When LaTi<sub>2</sub>Pd<sub>2</sub> (C2/m) (double counting: fixed, bands: pbesol, kelvin: 600) is calculated with PBEsol+DMFT at 600 K with a fixed double counting, the magnetic-ion character at the poorer band edge in DMFT, set to 0 if gapless or if a wide band determines the gap is 0.00 %.
When Fe<sub>7</sub>Co<sub>4</sub>Ga (P-1) is calculated with r2SCAN+DMFT at 600 K with a fixed double counting, the magnetic-ion character at the poorer band edge in DMFT, set to 0 if gapless or if a wide band determines the gap is 0.00 % and the DMFT lasting moment m averaged over the Fe sites is 1.98 Bohr magnetons.
When Ni<sub>2</sub>Pd<sub>3</sub>Cu (P4mm) is calculated with PBEsol+DMFT at 600 K with a fixed double counting, the magnetic-ion character at the poorer band edge in DMFT, set to 0 if gapless or if a wide band determines the gap is 0.00 %.
When L10 NiCu (P4/mmm) is calculated with r2SCAN+DMFT at 600 K with a fixed double counting, the magnetic-ion character at the poorer band edge in DMFT, set to 0 if gapless or if a wide band determines the gap is 0.00 %.
We ran PBEsol+DMFT at 600 K with U = 6.3 eV, no U on the anions and a fixed double counting on Mn<sub>2</sub>ZnN (Cmcm) (u: 6.3, double counting: fixed, bands: pbesol, kelvin: 600) and found that its magnetic-ion character at the poorer band edge in DMFT, set to 0 if gapless or if a wide band determines the gap is 0.00 %.
When Fe<sub>2</sub>RuAl<sub>3</sub> (P4/mmm) (double counting: fixed, bands: r2scan, kelvin: 600) is calculated with r2SCAN+DMFT at 600 K with a fixed double counting, the magnetic-ion character at the poorer band edge in DMFT, set to 0 if gapless or if a wide band determines the gap is 0.00 %.
We ran r2SCAN+DMFT at 600 K on Sr2RuNbO6 (I4122) (double counting: following, bands: r2scan, kelvin: 600) and found that its magnetic-ion character at the poorer band edge in DMFT, set to 0 if gapless or if a wide band determines the gap is 0.00 %.
We ran r2SCAN+DMFT at 600 K with a fixed double counting on Cu2NiO3 (Pmmn) (double counting: fixed, bands: r2scan, kelvin: 600) and found that its magnetic-ion character at the poorer band edge in DMFT, set to 0 if gapless or if a wide band determines the gap is 36 %.
We ran r2SCAN+DMFT at 600 K with a fixed double counting on FeNi<sub>6</sub>B<sub>3</sub> (P6<sub>3</sub>mc) (double counting: fixed, bands: r2scan, kelvin: 600) and found that its magnetic-ion character at the poorer band edge in DMFT, set to 0 if gapless or if a wide band determines the gap is 0.00 %.
We ran r2SCAN+DMFT at 600 K with a fixed double counting on Li<sub>23</sub>PdTe<sub>12</sub> (P-4m2) (double counting: fixed, bands: r2scan, kelvin: 600) and found that its magnetic-ion character at the poorer band edge in DMFT, set to 0 if gapless or if a wide band determines the gap is 0.00 %.
We ran r2SCAN+DMFT at 600 K with a fixed double counting on orthorhombic iron tetraboride and found that its magnetic-ion character at the poorer band edge in DMFT, set to 0 if gapless or if a wide band determines the gap is 0.00 %.
When Dy<sub>2</sub>IrGa<sub>3</sub> (P6<sub>3</sub>/mmc) is calculated with PBEsol+DMFT at 600 K with a fixed double counting (remark: 4f levels left out), the magnetic-ion character at the poorer band edge in DMFT, set to 0 if gapless or if a wide band determines the gap is 0.00 %.
We ran r2SCAN+DMFT at 600 K with a fixed double counting on Mo<sub>3</sub>Fe<sub>3</sub>CH<sub>2</sub> (Fd-3m) (double counting: fixed, bands: r2scan, kelvin: 600) and found that its magnetic-ion character at the poorer band edge in DMFT, set to 0 if gapless or if a wide band determines the gap is 0.00 %.
When Cr<sub>3</sub>Ni<sub>3</sub>C (Fd-3m) (double counting: fixed, bands: pbesol, kelvin: 600) is calculated with PBEsol+DMFT at 600 K with a fixed double counting, the magnetic-ion character at the poorer band edge in DMFT, set to 0 if gapless or if a wide band determines the gap is 0.00 %.
We ran r2SCAN+DMFT at 600 K with a fixed double counting on MnGa<sub>3</sub> (P4<sub>2</sub>/mnm) and found that its magnetic-ion character at the poorer band edge in DMFT, set to 0 if gapless or if a wide band determines the gap is 0.00 %.
We ran r2SCAN+DMFT at 600 K with a fixed double counting on Fe<sub>6</sub>CoGe (R-3m) (double counting: fixed, bands: r2scan, kelvin: 600) and found that its magnetic-ion character at the poorer band edge in DMFT, set to 0 if gapless or if a wide band determines the gap is 0.00 % and its DMFT lasting moment m averaged over the Fe sites is 1.67 Bohr magnetons.